DFT results

At the PBEsol level, a gallium substitutional on silicon (next to 1 Hf, 5 Si, 1 Ta and 3 V) in HfTaVSi<sub>6</sub> [P2, no. 3] (sublattice concentration 1/24) shows a density of states within about 0.4 eV of the Fermi energy of 0.296 states/eV per atom.
According to r²SCAN+rVV10, Ra<sub>2</sub>N<sub>2</sub>Br [C2/c, no. 15] has an E<sub>hull</sub> of 0.0 meV atom⁻¹, a cohesive energy of 4.10 eV atom⁻¹, a D<sub>calc</sub> of 7.02 g/cc and an E<sub>form</sub> (SOC) of -1.209 eV atom⁻¹.